Task: estimate the SCAN result for L12 Pd3Fe.
Answer: magnetic moment 4.43 μB/formula unit

Task: estimate the r2SCAN+rVV10 result for Sc3Te4 (No. 166).
Answer: magnetic moment 0.00 μB per formula unit

Task: estimate the r2SCAN+rVV10 result for Tl4Ce3ScS8 (No. 166).
Answer: net magnetic moment 3.00 μB per formula unit

Q: What does HSE give for BaLu2S4 (No. 62)?
A: The total spin moment is 0.00 μB/formula unit.

Q: What does BEEF-vdW give for MnFeAu4Zn2 (No. 123) (remark: another spin order may be lower)?
A: The magnetic moment is 6.74 μB per formula unit.

Q: What does r2SCAN+rVV10 give for Cs2TlBiF6 (No. 225)?
A: The net moment is 0.00 μB/formula unit.

Task: estimate the rev-vdW-DF2 result for WMn3Te8 (R-3m) (remark: another spin order may be lower).
Answer: magnetic moment 9.03 μB/formula unit

Q: What does GGA-PBEsol give for CsMnBr3 (No. 194) (remark: not the ground state)?
A: The magnetic moment per formula unit is 5.0 μB.

Q: What does r2SCAN+rVV10 give for MgCdGa (No. 62)?
A: The magnetic moment is 0.00 μB per formula unit.

Task: estimate the r²SCAN result for NiPtBe2 (No. 225).
Answer: magnetic moment per formula unit 0.00 μB

Q: What does r2SCAN+rVV10 give for ScMgAl2 (No. 156)?
A: The net moment is 0.00 μB/formula unit.

Task: estimate the BLYP result for Cs2CuCl4 (No. 62) (remark: in its own antiferromagnetic order).
Answer: magnetic moment per formula unit 0.00 μB